First-principles data

Cs2HfF6 (P-3m1) was studied in DFT (r2SCAN), where its root-mean-square displacement of Cs along one axis at 0 K equals 0.048 Å, its root-mean-square displacement of Hf along one axis at 0 K equals 0.037 Å and its root-mean-square displacement of F along one axis at 0 K equals 0.076 Å.

Within r2SCAN+rVV10, P63/mmc Ru(10-11) on I-42d ZnSnSb2(101) (remark: this method failed a lab check: work of separation) is found to have an ideal work of separation of 2.69 J/m^2.

Within DFT (r2SCAN), PtB (P63/mmc) is found to have a ΔH_f of 0.07 eV per atom.

Within r2SCAN+rVV10, a Pm-3m RuAl(100)/P-3m1 SrZn2P2(0001) junction, lattice match 2 is found to have a shortest interatomic distance across the interface of 2.36 Å and an interface dipole potential of 0.412 eV.

Within r2SCAN+rVV10, CdCs2Se4Si (Pca21) is found to have a mass per unit volume of 4.63 g/cm³, an energy relative to competing phases of 29 meV atom⁻¹ and an E_coh of 3.36 eV per atom.

As2ErLi3 (P-3m1) was studied in DFT (r2SCAN), where its electric field gradient V_zz at As equals 0.78 ×10²¹ V/m², its (V_xx − V_yy)/V_zz at the As site equals 0.00, its modulus of the arsenic nuclear quadrupole coupling e²Qq/h equals 5.84 MHz and its position of the highest-frequency peak in the arsenic NQR spectrum equals 2.92 MHz.

a P6/mmm BaAg5(0001)/Fd-3m MgAl2O4(111) junction was studied in r2SCAN+rVV10 (remark: this method failed a lab check: work of separation), where its ideal work of separation equals 2.36 J/m^2.

Ca on a Ga2AsP(001) substrate was studied in r2SCAN with HSE06 band edges (remark: this method failed a lab check: a barrier's change between two contacts on one III–V crystal; this method failed a lab check: a barrier's change between two nitrides or other such compounds on Si or Ge), where its φ_Bn equals 0.66 eV and its φ_Bp equals 1.15 eV.

V_Y⁰ in a sheet of BrHIY (supercell size: 36 atoms) was studied in hybrid DFT (HSE06), where its theoretical largest spacing between adjacent energy levels near the Fermi level equals 2.103 eV, its theoretical energy gap between occupied and unoccupied states equals 1.340 eV and its total spin moment m_s of the cell equals 3 μ_B.

NZr2 (I41/amd) was studied in DFT (r2SCAN), where its Bader partial charge averaged over Zr sites equals 1.04 e and its Bader partial charge averaged over N sites equals -2.09 e.

CdHg2Se2Te (Cmc21) was studied in r2SCAN+SOC (remark: The undoped crystal's own electrons and holes change the coefficient by 10 μV/K or more up to 10¹⁹ per cm³ at 300 K, up to 10²⁰ at 600 K and up to 10²⁰ at 900 K, and the second set's often at heavier doping and lower temperature too. Those values, of which some even have their sign reversed, hang on the gap, and on giving electrons and holes the same relaxation time. r2SCAN usually makes a gap too narrow. HSE06 gives these bands a gap of 0.29 eV), where its Seebeck tensor component S_cc at 300 K without doping equals -94 uV/K, its Seebeck tensor component S_cc at 600 K without doping equals -91 uV/K and its Seebeck tensor component S_cc at 900 K without doping equals -87 uV/K.

P-type carriers in monoclinic palladium diselenide was studied in r2SCAN+SOC (remark: The undoped crystal's own electrons and holes change the coefficient by 10 μV/K or more up to 10¹⁹ per cm³ at 300 K, up to 10²⁰ at 600 K and up to 10²¹ at 900 K, and the second set's often at heavier doping and lower temperature too. Those values, of which some even have their sign reversed, hang on the gap, and on giving electrons and holes the same relaxation time. r2SCAN usually makes a gap too narrow. HSE06 gives these bands a gap of 0.71 eV), where its (S²σ/τ)_max at T = 300 K equals 44 ×10¹⁰ W/(m K² s), its (S²σ/τ)_max at T = 600 K equals 94 ×10¹⁰ W/(m K² s) and its (S²σ/τ)_max at T = 900 K equals 110 ×10¹⁰ W/(m K² s).

Within EAM (force field), CuFe2Pd4Pt (Cmmm) (pressure: 4 GPa) is found to have a lowest optical phonon frequency at Γ (imaginary shown as negative) of 59.53 cm⁻¹.

the amorphous Ba0.6In0.4O1.2/4H-SiC interface was studied in r2SCAN with hybrid band edges (remark: a learned potential made the glass; this method failed a lab check: barrier for electrons), where its band offset CBM(Ba0.6In0.4O1.2) − CBM(4H-SiC) equals -1.255 eV.

Within DFT (r2SCAN), the (100) surface of MgAg2Ga (Fm-3m) (ending in half a plane of Ag over MgGa) is found to have a surface energy σ of 1.02 J/m^2.

Within DFT (r2SCAN), Au2GaMg8 (C2/m) is found to have a density of states at the Fermi energy of 0.30 per eV per atom.

As2Cs2Zr (Ibam) was studied in r2SCAN+rVV10, where its hole effective mass along c equals 0.19 mₑ, its effective mass of holes in the b direction equals 0.80 mₑ and its hole mass along the a-axis equals 2.6 mₑ.

Within vdW-DF, AgCuIn2S3Te (Cm) (remark: doubtful: the gap is so narrow that the bands may be crossed or inverted) is found to have a theoretical energy band gap of 0.07 eV.

Sc2MgIn5 (Pbam) was studied in DFT (r2SCAN), where its worst-axis resistivity scaling figure of merit ρ_0 × λ equals 20.4 ×10⁻¹⁶ Ω m².

InSbSe (C2/m) was studied in DFT (r2SCAN), where its bulk elastic modulus equals 22 GPa.

Within SevenNet-0 (machine-learned potential), Cu9Mn2Sb (P4/mmm) is found to have a Hill shear modulus of 26.57 GPa, a Hill Young's modulus E_H of 73.16 GPa, an elastic stiffness coefficient c11 of 122.4 GPa, an elastic stiffness coefficient c12 of 82.52 GPa, an elastic stiffness coefficient c13 of 90.12 GPa and an elastic stiffness coefficient c33 of 122.2 GPa.

Within DFT (r2SCAN), Al11CaMn (C2/m) is found to have a modulus of the manganese nuclear quadrupole coupling e²Qq/h of 11.2 MHz and a position of the highest-frequency peak in the manganese NQR spectrum of 3.34 MHz.

As3LaZn3 (Pnma) was studied in DFT (r2SCAN), where its ΔH_f equals -0.72 eV per atom.

FeSiF6 (P-1) was studied in r2SCAN+U, where its bulk elastic modulus equals 34 GPa.